DFT results

Within r2SCAN with HSE06's shift, a-Se₀.₅₃Te₀.₂₅Ge₀.₂₂ (remark: a learned potential made the glass; this method failed a lab check: Tauc gap, between like materials) is found to have a theoretical optical gap E_opt from Tauc extrapolation of 1.200 eV. Within r2SCAN+rVV10, InAsSe3 [R-3] is found to have a ΔHf of -0.3 eV/atom. Within r2SCAN+U, Ta₁₀FeBa₄O₃₀ [Imm2] is found to have a pressure coefficient of the band gap dE_g/dP of -7.7 meV/GPa, a theoretical bandgap volume deformation potential αV of 1.31 eV, a logarithmic volume derivative of the magnetic moment of -0.03 and a bulk modulus of 169 GPa. Within r²SCAN, PtIr₂B₂ [I4/mmm] is found to have an unscreened plasma energy of the conduction electrons of 6.50 eV, a smallest eigenvalue of the unscreened plasma frequency tensor of 1.67 eV, an energy of the lowest plasmon mode of 12.16 eV, a plasmonic quality factor −ε1/ε2 at 633 nm of 0.28, a solar absorptance αs (opaque) of 32 % and a visible transmittance T_vis at a film thickness of 10 nm of 23 %. Within r²SCAN, the Mössbauer hyperfine parameters of 189Os in Os₃Mo [P6₃/mmc] is found to have an Os isomer shift relative to a ¹⁸⁹Ir source of -0.85 mm/s. Within r2SCAN with HSE06 band edges, PdGe in contact with CdTe (001) (remark: this method failed a lab check: a barrier's change between two contacts on one III–V crystal; this method failed a lab check: a barrier's change between two nitrides or other such compounds on Si or Ge) is found to have an electron barrier height of 0.41 eV and a hole barrier height of 0.83 eV. ZrHf₅Sc₂N₈ [I4/mmm] (at 6 GPa) was studied in r²SCAN, where its cell volume per atom equals 11 Å3/atom. The (10-11) surface of AlB2-type ZrB2 [P6/mmm] (12.9 Å film) was studied in HSE (remark: doubtful: it includes the strain energy of another functional's geometry), where its surface formation energy equals 3.1 J/m². Within r2SCAN+U, AmFe₂CaO₆ [P2₁] is found to have a net spin moment of 0.0 μ_B/atom. zinc fluoride [Pa-3] was studied in r²SCAN, where its B/G equals 2.70, its longitudinal wave speed cL equals 6.02 km/s, its shear-wave speed cs equals 3.00 km/s, its Debye sound velocity vD equals 3.36 km/s, its Debye temperature TD equals 457 K and its amorphous limit of the lattice thermal conductivity equals 1.4 W m⁻¹ K⁻¹. In experiments on ZnF2 (P42/mnm), the Debye temperature is 280 K (effective value from Lamb-Mössbauer factor, 67Zn Mössbauer recoil-free fraction). In experiments on ZnF2 (rutile, P42/mnm), the longitudinal speed of sound is 5.643 km/s (296 K, isotropic Hill average from single-crystal elastic constants, ultrasonic pulse) and the transverse speed of sound is 2.82 km/s (296 K, isotropic Hill average from single-crystal elastic constants, ultrasonic pulse). Within r2SCAN+rVV10, Ni₅MgAs₄ [P4₂mc] is found to have a ρ of 7.35 g/cm^3, a cohesion energy of 4.18 eV/atom and a DOS(EF) of 0.427 per eV per atom. Zn₂Cu₇Mg₃ [R-3m] was studied in r²SCAN, where its reflectivity (450 nm) equals 64 %, its reflectivity (550 nm) equals 72 %, its reflectivity (633 nm) equals 80 % and its reflectivity (650 nm) equals 81 %. Pd6NiAl2 [Fmmm] was studied in DFT-LDA, where its density of states within about 0.2 eV of the Fermi energy equals 0.611 states/eV per atom. A nanosheet of W₂SeTe₃ [Pmc2₁] (3 layers) was studied in HSE12s (remark: doubtful), where its CBM depth below vacuum equals 3.4 eV. Ni₃Pt₄IrSi₄ [Pm] was studied in vdW-DF-C09 (remark: doubtful: it includes the strain energy of another functional's geometry), where its ΔHf equals -0.6 eV/atom. The vacancy–fluorine complex (V_O–F_O) in A-type lanthanum oxide was studied in HSE, where its triple donor level (+3/+2) above Ev equals 3.55 eV, its triple donor level (+3/+2) below Ec equals 1.75 eV, its double donor level (+2/+1) above Ev equals 4.06 eV, its double donor level (+2/+1) below Ec equals 1.25 eV, its transition level (+1/−1) above Ev equals 4.83 eV and its transition level (+1/−1) below Ec equals 0.48 eV. Zn₄CoMn [P4/mmm] was studied in r²SCAN (remark: doubtful), where its wavenumber of the lowest-lying optical phonon at the Brillouin zone centre (negative if imaginary) equals 92.07 cm-1. Within r²SCAN, Ag₄BaO₃ [P1] is found to have a ρ of 7.53 g/cm^3, an E_compound − E_competing phases of 25 meV atom⁻¹, a cohesion energy of 3.61 eV/atom and a DOS(EF) of 0.12 per eV per atom. VBa₂S₄ [I4/mmm] was studied in r²SCAN, where its net spin moment equals 0.1 μ_B/atom. WNbB₂ [Amm2] was studied in r²SCAN, where its shear elastic modulus equals 208 GPa, its Young's modulus equals 511 GPa, its negative ratio of transverse to axial strain equals 0.23, its ρ equals 11.4 g/cm^3, its bulk modulus equals 315 GPa and its universal elastic anisotropy index equals 0.14. Within r2SCAN with HSE06 band edges, an antimony atom occupying a germanium lattice site in rutile germanium dioxide (remark: further charges may be stable) is found to have a donor level (+1/0) above Ev of 3.71 eV and a donor level (+1/0) below Ec of 0.02 eV. Within HSE06 + SOC, p-type carriers in SnCu₂BaSeS₃ [P1] is found to have a peak relaxation-time-normalized power factor at room temperature with S at least 100 μV K⁻¹ in absolute value of 8.8 ×10¹⁰ W/(m K² s). Within r²SCAN, Y₂Sr₃P₄ [R3] is found to have a ρ of 3.92 g/cm^3, an E_compound − E_competing phases of 133 meV atom⁻¹ and a cohesion energy of 4.42 eV/atom. Within r2SCAN+rVV10, amorphous hafnium scandium aluminum oxynitride (Hf₀.₆Sc₀.₃Al₀.₁O₁.₀₇₅N₀.₄₈₃) (remark: a learned potential made the glass) is found to have a mass density of 7.662 g/cm^3, a Young's modulus of 154.722 GPa, an average cation coordination of 5.658, a mean bond length of 2.105 Å and a formation energy per atom (E_form) of -3.036 eV/atom.